compound  symmetry  system  method  remark  result
tetragonal As2LaRu2  I4/mmm  -  r²SCAN  -  intraband plasma frequency Ωp 4.2 eV; vF,rms 0.53 ×10⁶ m/s; spin-summed density of states at the Fermi energy 0.47 per eV per atom; λep 1.43; electron-phonon coupling parameter for transport 1.49; median phonon energy weighted by α_tr²F(ω)/ω 4.2 meV
Ba3FeSbO7  Cmcm  element: O  r2SCAN+U  -  formation energy of a surface O vacancy 3.88 eV
HfMgTi2P2  I4mm  -  vdW-DF-C09  -  formation energy per atom -0.87 eV per atom
Ba2STe  R-3m  -  PBEsol  -  atomic volume 36.6 Å3/atom
triclinic CaO5Sn2  P-1  -  r²SCAN  -  24 component of the elastic stiffness tensor in Voigt notation 17.7 GPa; 25 component of the elastic stiffness tensor in Voigt notation 17.8 GPa; 26 component of the elastic stiffness tensor in Voigt notation 3.3 GPa; 34 component of the elastic stiffness tensor in Voigt notation -17.4 GPa; 35 component of the elastic stiffness tensor in Voigt notation -7.4 GPa; 36 component of the elastic stiffness tensor in Voigt notation 15.6 GPa
double perovskite Ca2O6SiTi  -  holes in the valence band  HSE06 + spin-orbit coupling  -  highest power factor normalised by the relaxation time at 300 K 29 ×10¹⁰ W/(m K² s); highest power factor normalised by the relaxation time at 600 K 68 ×10¹⁰ W/(m K² s); highest power factor normalised by the relaxation time at 900 K 96 ×10¹⁰ W/(m K² s)
cubic F6HfPd  Fm-3m  -  r²SCAN  has imaginary modes; without LO-TO splitting  highest phonon wavenumber at q = 0 (without LO–TO splitting) 665 cm⁻¹
cubic BaCuMg3  Pm-3m  -  r²SCAN  -  ε2 at 0.5 eV excluding the intraband (Drude) term 22; ε2 at 0.75 eV excluding the intraband (Drude) term 18; ε2 at 1 eV excluding the intraband (Drude) term 19; ε2 at 1.25 eV excluding the intraband (Drude) term 21; ε2 at 1.5 eV excluding the intraband (Drude) term 23; ε2 at 2 eV excluding the intraband (Drude) term 22
CrFe  Cmme  -  r²SCAN  -  average Bader volume per Cr atom 11.2 Å3; average Bader volume per Fe atom 11.6 Å3
Y2Al3Sn  Pmm2  -  r²SCAN  -  ε2 at 0.5 eV excluding the intraband (Drude) term 21; ε2 at 0.75 eV excluding the intraband (Drude) term 11; ε2 at 1 eV excluding the intraband (Drude) term 12; ε2 at 1.25 eV excluding the intraband (Drude) term 18; ε2 at 1.5 eV excluding the intraband (Drude) term 25; ε2 at 2 eV excluding the intraband (Drude) term 25
trigonal AgCo4Ti3  P3m1  -  PBEsol  -  electronic density of states near the Fermi level (within about 0.2 eV) 1.228 states/eV per atom; spin polarization near the Fermi level -42.50 %; maximum local spin moment 1.728 Bohr magnetons
orthorhombic MnO6Pt3  Cmmm  -  r2SCAN+U shifted to the HSE06 gap  -  calculated E_onset − Eg 0.19 eV; optical absorption edge at 10 μm⁻¹ (direct transitions only) 1.70 eV; theoretical maximum power conversion efficiency of a 0.5 μm thick solar cell from direct absorption 28.0 %